Task: estimate the r2SCAN+rVV10 result for ordered CsI0.2Br0.8 [Immm].
Answer: splitting of the top two valence bands 0.01 eV

Task: estimate the r2SCAN+rVV10 result for Cs3Ba2PaS6 [C2/m].
Answer: splitting of the top two valence bands 0.04 eV

Q: What does r2SCAN+rVV10 give for ordered Mg0.25Zn0.75Te [I-42m]?
A: The splitting of the top two valence bands is 0.00 eV.

Task: estimate the DFT-r2SCAN result for ThHfN2Te [P21/m].
Answer: splitting of the top two valence bands 0.44 eV

Q: What does DFT-r2SCAN give for Zn2MoO4(TeO3) [P21]?
A: The splitting of the top two valence bands is 0.00 eV.

Q: What does DFT-r2SCAN give for Ba2TaO3N [Cmcm]?
A: The splitting of the top two valence bands is 0.84 eV.

Q: What does r2SCAN+rVV10 give for BaLaAs2S6 [P21/c]?
A: The splitting of the top two valence bands is 0.00 eV.

Q: What does r2SCAN+rVV10 give for In2ThCl6 [P21/c]?
A: The splitting of the top two valence bands is 0.00 eV.

Task: estimate the r2SCAN+rVV10 result for C22H30N12O8Zn [P-1].
Answer: splitting of the top two valence bands 0.02 eV

Q: What does DFT-r2SCAN give for RbTl2Np3O12 [R-3m]?
A: The splitting of the top two valence bands is 0.60 eV.

Task: estimate the DFT-r2SCAN result for FrNaSO4 [P21/m].
Answer: splitting of the top two valence bands 0.00 eV

Task: estimate the r2SCAN+rVV10 result for Cs3NbTe2S2 [Fmm2].
Answer: splitting of the top two valence bands 0.09 eV

Q: What does r2SCAN+rVV10 give for Tl2TiBrCl5 [I4mm]?
A: The splitting of the top two valence bands is 0.04 eV.

Q: What does r2SCAN+rVV10 give for Rb2PbHg2Te4 [C2/m]?
A: The splitting of the top two valence bands is 0.41 eV.

Task: estimate the DFT-r2SCAN result for K3Ca2HgF9 [P-3m1].
Answer: splitting of the top two valence bands 0.00 eV

Task: estimate the DFT-r2SCAN result for FrIF2 [R-3m].
Answer: splitting of the top two valence bands 0.00 eV